According to r²SCAN, NaAlSiO4 (space group Pca21) has a C44 of 52.6 GPa, a C55 of 49.4 GPa and a C66 of 29.8 GPa.

At the r2SCAN + SOC level, SrInAsO (space group P6_3mc, #186) shows an undoped electrical conductivity over relaxation time along the a axis at 900 K of 0.0016 ×10¹⁸ per Ω m s and a σ_cc/τ at zero doping and T = 900 K of 0.00045 ×10¹⁸ per Ω m s.

According to GGA-PBEsol, scandium niobate (ScNbO4) (space group Cmc2_1, #36) has a softest optical mode frequency at q = 0 (negative if unstable) of 15.72 cm⁻¹, a relative permittivity ε_r (electronic contribution, averaged over directions) of 5.254 and a long-wavelength index of refraction (isotropic average) of 2.292.

At the r2SCAN+U+rVV10 level, Au2VBr6 (space group C2/c) shows a density of electronic states at ε_F of 0.30 per eV per atom.